Simulation summary

Zn4SeS3 (P-43m)
functional: r²SCAN
powder d: 10.3 pm/V
largest d with pump and harmonic polarised alike: 14.1 pm/V
refractive index: 2.38
Miller ratio: 0.102 pm/V

film of Pnma SrH2(100) on F-43m ZnSe(110)
functional: r2SCAN+rVV10
work of separation: 1.13 J/m²
shortest distance across: 1.62 Å
interface dipole: -1.23 eV